VOsSb in F4̄3m, No. 216 by PBEsol (remark: doubtful: the gap is so narrow that the bands may be crossed or inverted) -> theoretical band-gap energy 0.1 eV
NbPdPt in Imm2, No. 44, in the unit cell of NbCoPd by HSE06 (remark: doubtful: differences from other cells or methods may come from unequal k-meshes, smearings or other settings) -> min. optical phonon freq. at Γ (imag. as negative) 178.8 1/cm
TiFe₄Si₃ in P4/mmm, No. 123 by HSE06 -> theoretical band-gap energy 1.1 eV
TiMnPd₂ in I4/mmm, No. 139 by r²SCAN -> absolute value of eQV_zz/h at the manganese nucleus 7.13 MHz, highest nuclear quadrupole resonance frequency of manganese 2.14 MHz, EFG Vzz (Pd) -1.88 ×10²¹ V/m², quadrupole asymmetry parameter for palladium 0.00, absolute value of eQV_zz/h at the palladium nucleus 30.0 MHz, highest nuclear quadrupole resonance frequency of palladium 9.00 MHz